Calculated properties

r²SCAN predicts that SrGe₂ (P6/mmm) has a formation energy of -0.5 eV/atom. r²SCAN gives GdPd₂Au₂ (C2/m) a density of 13.82 g/cm³, a cohesive energy of 4.44 eV/atom and a states at Fermi level of 0.42 per eV per atom.